Calculated properties

Crystal, Space group, System, Method, Remark, Result
orthorhombic BaPd₅As₃, #63, -, r²SCAN, -, formation energy per atom -0.68 eV atom⁻¹
orthorhombic BaNiC₂, #38, -, r2SCAN + SOC, "The undoped crystal's own electrons and holes change the coefficient by 10 μV/K or more up to 10¹⁸ per cm³ at 300 K, up to 10²⁰ at 600 K and up to 10²⁰ at 900 K, and the second set's often at heavier doping and lower temperature too. Those values, of which some even have their sign reversed, hang on the gap, and on giving electrons and holes the same relaxation time. r2SCAN usually makes a gap too narrow. HSE06 gives these bands a gap of 0.77 eV", σ/τ at zero doping and T = 300 K 0.0045 ×10¹⁸ per Ω m s; σ/τ at zero doping and T = 600 K 0.39 ×10¹⁸ per Ω m s; σ/τ at zero doping and T = 900 K 2.2 ×10¹⁸ per Ω m s
monoclinic CoRh₂IrO₈, #10, -, r2SCAN+U, -, B_0 247 GPa
hexagonal SrZrSi₃O₉, #188, n-type carriers, HSE06 + SOC, -, "max. power factor/τ (Seebeck magnitude ≥ 100 μV/K, T = 300 K) 2.8 ×10¹⁰ W/(m K² s)"
BiCdF6, P-31c, -, r²SCAN, -, Bi 6s electron count per atom (filled states) 1.5; band center ε_6s − E_VBM of occupied Bi states -8.23 eV; Bi 6p electron count per atom (filled states) 0.9; band center ε_6p − E_VBM of occupied Bi states -5.08 eV; Cd 4d electron count per atom (filled states) 9.9; band center ε_4d − E_VBM of occupied Cd states -6.45 eV
triclinic HgAuI₃, #2, -, r2SCAN+rVV10, -, formation energy per atom -0.17 eV atom⁻¹
amorphous Zn₀.₆₅Al₀.₁₄Si₀.₁₃Sn₀.₀₈Ox, -, -, r2SCAN+rVV10, a learned potential made the glass; this method failed its lab check; its conductivities tend to be low, κ_AF(600 K) 0.827 W/mK
rhombohedral Sr₂NCl, #166, -, r²SCAN, -, effective mass of electrons in the (001) plane 0.56 m₀; electron effective mass along c 0.55 m₀
hexagonal EuCuAs, #194, -, r²SCAN, -, PDOS(E_F) of europium 5d orbitals per eV per atom of Eu 0.24; PDOS(E_F) of europium 4f orbitals per eV per atom of Eu 0.56; PDOS(E_F) of copper 3d orbitals per eV per atom of Cu 0.030; PDOS(E_F) of arsenic 4s orbitals per eV per atom of As 0.003; PDOS(E_F) of arsenic 4p orbitals per eV per atom of As 0.078
MgZrN2, I41/amd, -, "HSE06 (on a learned potential's structures, which DFT didn't relax again where its forces were small, with any size correction from that potential's own relaxations, and in HSE06's lattice)", -, lowest barrier to long-range interstitial Cu migration with the HSE06 hybrid functional 0.838 eV
tetragonal UP₂S₆, #84, at a temperature of 600 K, r2SCAN+rVV10, -, κ_L along a 0.99 W/mK; lattice contribution to the b-axis thermal conductivity 0.99 W/mK; phonon thermal conductivity parallel to c 1.3 W/mK
rhombohedral KInI₃, #148, -, PBEsol, -, lowest optical-branch frequency at the BZ center (negative for an imaginary mode) 26.02 cm^-1
MgCd3Te4, P21/m, -, optPBE-vdW, -, volume per atom 29.1 Å3/atom
orthorhombic Y₃BiSe, #62, -, r2SCAN+rVV10, -, "plasma frequency ω_p 1.81 eV; r.m.s. Fermi speed 2.66 ×10⁵ m/s; ρλ 42.1 ×10⁻¹⁶ Ω m²; ω_p,min 1.10 eV; largest principal value of ω_p 2.17 eV; ρ_0λ along the best axis 30.9 ×10⁻¹⁶ Ω m²"
orthorhombic CaAg₂SiSe₄, #23, Hᵢ, r2SCAN+rVV10 with HSE06 band edges, -, acceptor level (0/−) above E_v 0.02 eV; acceptor level (0/−) below E_c 0.78 eV
monoclinic Cs₈Ni₃O₈, #12, -, r2SCAN+U+rVV10, -, elastic stiffness constant C11 32.8 GPa; elastic stiffness constant C12 15.4 GPa; elastic stiffness constant C13 15.8 GPa; elastic stiffness constant C22 52.0 GPa; elastic stiffness constant C23 18.5 GPa; elastic stiffness constant C33 38.9 GPa